Computed values

compound; space group; method; total magnetic moment per formula unit [μB]
CuAl2VN4; No. 82; DFT-r2SCAN; 0.00